- ZrNiPt (Cmcm): r2SCAN unscreened Drude plasma energy 3.84 eV, minimum unscreened plasma energy over polarizations 3.22 eV, first (lowest) plasmon energy 12.85 eV, −ε′/ε″ (633 nm) 0.07, absorptance averaged over the solar spectrum in the opaque limit 39 %, VLT (10 nm film) 19 %
- CaCl2-type calcium dibromide: r2SCAN0 computed minimum direct energy gap 7.04 eV
- K2TlNpTe4 (P2/m): r2SCAN+rVV10 magnetization M 0.00 Bohr magnetons per atom
- ZnAl2 (P-3m1): rev-vdW-DF2 magnetization M 0.00 Bohr magnetons per atom
- Zn3Ga2Se6 (R3), ε_[0001] = +1%, uniaxial: DD-r2SCANH computed lowest direct bandgap 2.610 eV
- C12H12HgI2N2 (P-1): r2SCAN+rVV10 splitting of the top two valence bands 0.18 eV
- Ti2V2O7 (C2/m): r2SCAN+U TN 25 K, mean-field ordering temperature 51 K, ΘCW 25 K, total magnon bandwidth W_mag 24 meV, highest magnon speed 2.6 km s⁻¹, spin-wave velocity along the slowest direction 0.87 km s⁻¹
- a-Sc0.4O0.6, hydrogen incorporated on the oxygen site (H(O)): HSE06 (remark: this method failed its lab check; a learned potential made the glass) site-to-site standard deviation of the ε(+1/0) transition level relative to the valence band maximum 0.14 eV, site-to-site standard deviation of the ε(0/-1) transition level relative to the valence band maximum 0.10 eV, site-to-site standard deviation of the ε(+1/-1) transition level relative to the valence band maximum 0.09 eV
- As3N5 (C2/c): PBEsol conduction-band effective mass 0.34 mₑ
- Sc4C2Bi (R-3m): r2SCAN volume per atom 18.5 Å³ per atom
- ordered Cs0.5KRb0.5AuP (Pm), biaxial ε∥ = -1%, (001) plane: r2SCAN lowest ω_opt(Γ) (< 0 if imaginary) 42.25 cm^-1
- Co2Pt3Ni2 (R3m): MACE-MPA-0 (machine-learned potential) bulk modulus 218 GPa
- La2CeYTi2O10 (Pm), interstitial helium atom (He(i)): r2SCAN binding energy of a single interstitial He atom -0.53 eV, ΔV_rel(He_i) 4.4 Å3
- HfGaAl2 (P4/mmm): PBEsol (remark: doubtful) average vF 7.418 10⁵ m/s
- LaZn11Al (C2/m): r2SCAN mean La Bader volume 21.8 Å3, mean Zn Bader volume 15.7 Å3, mean Al Bader volume 11.9 Å3
- Cs2InSb (P2_1/m), under uniaxial strain of +1% in the [010] direction, other dimensions fixed: AM05 hole effective mass (harmonic mean over directions) 1.010 mₑ, strain-induced change in total energy 0.439 meV atom⁻¹, uniaxial stress (tension positive) 0.286 GPa
- SrPt5 (P6/mmm), +1.2% biaxial strain in the (10-10) plane: HSE06 computed bandgap 0.00 eV
- GaAlN2 (P3m1): PBEsol, with HSE06's band energies acoustic-mode share of the resistance to electron transport, to the nearest 5 percent 30 %, momentum relaxation time τm of electrons 160 fs, electron mobility along the highest-mobility axis (full matrix elements) 1200 cm² V⁻¹ s⁻¹, abs(S) at ne = 10¹⁸ cm⁻³ (same model) 290 μV/K, HSE06 electron DOS effective mass 0.25 mₑ, in-plane (basal) mobility of electrons in a uniaxial crystal 1200 cm² V⁻¹ s⁻¹
- HfZrPtSe6 (Cm), sheet, 2 layers: r2SCAN+rVV10 surface electron affinity 4.76 eV
- BaV2O6·H2O (P212121): LAK heat of formation -2.45 eV per atom
- TiSn3S3Se5 (P3m1), ε_[1-100] = +0.8%, uniaxial: optPBE-vdW strain-induced change in total energy 0.261 meV atom⁻¹, uniaxial stress (tension positive) 0.708 GPa
- CuIrS2(11-20) surface (R-3m), t_film = 10.7 Å: HSE06 computed bandgap 1.13 eV
- TiNiZn (Cmcm): r2SCAN (remark: metallic, and in good metals electrons carry most of the heat) ratio of bulk modulus to shear modulus 2.83, longitudinal wave speed cL 5.66 km s⁻¹, transverse acoustic velocity 2.78 km s⁻¹, Debye-averaged speed of sound 3.12 km s⁻¹, Debye temperature (ΘD) 391 K, κph,min 1.1 W/m·K
- Ba2Hf3O8 (C2/m): r2SCAN splitting of the top two valence bands 0.01 eV